Computed values

- GaSbO4 (P2_12_12): r2SCAN+rVV10 conventional cell volume 126.2 Å³, number of atoms in the cell 12
- Y2SnCl2 (P-3m1): r2SCAN+rVV10 conventional cell volume (5 atoms) 139.6 Å³, volume per atom 27.91 Å³
- ThPb (R-3m): PBEsol+SOC conventional cell volume (hexagonal axes) 174.4 Å³, number of formula units Z 3
- Ba2In2B3N3 (P321): r2SCAN conventional cell volume 201.4 Å³, number of formula units Z 1